DFT results

trigonal Na2FeF6 [P-31m] | r2SCAN+U | conventional cell volume (9 atoms) 113.0 Å³ | volume per atom 12.55 Å³